When CoAl2Cr3S8 (R3m) is calculated with r2SCAN and HSE06 (remark: signs depend on the cell's orientation), the piezoelectric stress coefficient (e15) is 0.27 C/m², the piezoelectric stress coefficient (e22) is -0.02 C/m², the piezoelectric stress coefficient (e31) is -0.09 C/m² and the piezoelectric stress coefficient (e33) is -0.20 C/m².

We ran r2SCAN+rVV10 and r2SCAN on C₈H₂₀BNaO₄ (P2₁2₁2) (remark: signs depend on the cell's orientation) and found that its piezoelectric stress coefficient (e14) is 0.08 C/m², its piezoelectric stress coefficient (e25) is 0.01 C/m² and its piezoelectric stress coefficient (e36) is 0.01 C/m².

When Cd₂TeS (I4̄2d) is calculated with r2SCAN+rVV10 and r2SCAN (remark: signs depend on the cell's orientation), the piezoelectric stress coefficient (e14) is -0.21 C/m² and the piezoelectric stress coefficient (e36) is -0.16 C/m².

When defect chalcopyrite HgIn₂Te₄ (I4̄) is calculated with r2SCAN+rVV10 and r2SCAN (remark: signs depend on the cell's orientation), the piezoelectric stress coefficient (e14) is 0.20 C/m², the piezoelectric stress coefficient (e15) is -0.01 C/m², the piezoelectric stress coefficient (e31) is 0.01 C/m² and the piezoelectric stress coefficient (e36) is 0.23 C/m².

When copper iron selenide (P4̄2m) is calculated with r2SCAN and PBEsol+U (remark: signs depend on the cell's orientation), the piezoelectric stress coefficient (e14) is 0.07 C/m² and the piezoelectric stress coefficient (e36) is 0.24 C/m².

We ran r2SCAN meta-GGA on Zn2Ge2As3P (C2) (remark: signs depend on the cell's orientation) and found that its piezoelectric stress coefficient (e34) is -0.08 C/m² and its piezoelectric stress coefficient (e36) is -0.04 C/m².

When Cu3NbTe3S (R3m) is calculated with r2SCAN+rVV10 and r2SCAN (remark: signs depend on the cell's orientation), the piezoelectric stress coefficient (e15) is 0.09 C/m², the piezoelectric stress coefficient (e22) is 0.04 C/m², the piezoelectric stress coefficient (e31) is 0.02 C/m² and the piezoelectric stress coefficient (e33) is -0.19 C/m².

We ran r2SCAN meta-GGA on Y₄Al₄O₁₁ (P1) (remark: signs depend on the cell's orientation) and found that its piezoelectric stress coefficient (e21) is 0.18 C/m², its piezoelectric stress coefficient (e22) is -0.07 C/m², its piezoelectric stress coefficient (e23) is 0.07 C/m², its piezoelectric stress coefficient (e24) is 0.16 C/m², its piezoelectric stress coefficient (e25) is -0.12 C/m² and its piezoelectric stress coefficient (e26) is -0.06 C/m².

When PbBAsO₅ (P3₁) is calculated with r2SCAN meta-GGA (remark: signs depend on the cell's orientation), the piezoelectric stress coefficient (e11) is 0.15 C/m², the piezoelectric stress coefficient (e14) is 0.11 C/m², the piezoelectric stress coefficient (e15) is 0.01 C/m², the piezoelectric stress coefficient (e22) is 0.05 C/m², the piezoelectric stress coefficient (e31) is -0.08 C/m² and the piezoelectric stress coefficient (e33) is -0.30 C/m².

We ran r2SCAN+U and HSE06 on Na₅MnO₄ (Pmn2₁) (remark: signs depend on the cell's orientation) and found that its piezoelectric stress coefficient (e15) is 0.26 C/m², its piezoelectric stress coefficient (e24) is 0.32 C/m², its piezoelectric stress coefficient (e31) is 0.34 C/m², its piezoelectric stress coefficient (e32) is 0.20 C/m² and its piezoelectric stress coefficient (e33) is 0.06 C/m².

We ran r2SCAN+rVV10 and r2SCAN on rubidium germanium bromide (Pna2₁) (remark: signs depend on the cell's orientation) and found that its piezoelectric stress coefficient (e15) is -0.15 C/m², its piezoelectric stress coefficient (e24) is -0.09 C/m², its piezoelectric stress coefficient (e31) is -0.09 C/m², its piezoelectric stress coefficient (e32) is -0.08 C/m² and its piezoelectric stress coefficient (e33) is -0.36 C/m².